Simulation summary

DFT (r2SCAN) run on BaPdN (P42/mmc) finished: states at the Fermi level per eV per atom of its element (Ba 5d) = 0.19, states at the Fermi level per eV per atom of its element (Pd 4d) = 0.46, states at the Fermi level per eV per atom of its element (N 2p) = 0.55
r²SCAN+rVV10 run on Hf2MoO6 (0 1 0) surface (P21/c, no. 14) finished: surface energy = 1.74 J/m2